Computed values

ordered CdS0.5Se0.5 [P-4m2, No. 115] by PET-MAD-S 1.6 (machine-learned potential) => cell volume V (4 atoms) 108.1 Å³
GaAlSb2 [P-4m2] by DFT-PBE => cell volume V 120.3 Å³, number of formula units Z 1
CdIn2SiAs4 [I-42m] by DFT-PBEsol => cell volume V (16 atoms) 413.7 Å³
LiBrF6 [R-3m] by DFT (r2SCAN) => cell volume V (hexagonal axes, 24 atoms) 356.9 Å³
C2CrIn2Ti3 [P3m1, No. 156] by DFT (r2SCAN) => cell volume V (Z = 1) 117.0 Å³, volume per atom 14.63 Å³
Ba3PtSn3 [C2/m, No. 12] by DFT (r2SCAN) => cell volume V 967.1 Å³, number of atoms in the cell 28
NaSi [C2/c] by r²SCAN+rVV10 => cell volume V 743.7 Å³, number of atoms in the cell 32
HfMoS3Te [P3m1] by r²SCAN+D3(BJ) => cell volume V (6 atoms) 127.6 Å³
CInTi2Y [P4/mmm, No. 123] by HISS+SOC => cell volume V 87.36 Å³, number of atoms in the cell 5
Ag2Mn3O8 [C2/m, No. 12] by r²SCAN+U => cell volume V (26 atoms) 292.8 Å³
KO6ScSn2 [Amm2, No. 38] by DFT-PBEsol => cell volume V (20 atoms) 266.2 Å³
Bi4Li2Te [R-3m, No. 166] by r²SCAN+D4 => cell volume V (hexagonal axes) 695.7 Å³, number of formula units Z 3